Simulation summary

KVWCl6 (P3, No. 143)
functional: r2SCAN+U
volume of the conventional unit cell: 268.7 Å³
number of atoms in the cell: 9
volume per atom: 29.85 Å³